Computed values

With r2SCAN, we obtain for BeK$_2$GeSe$_4$ in I$\bar{4}$2m an optical dielectric constant calculated with r2SCAN of 5.09.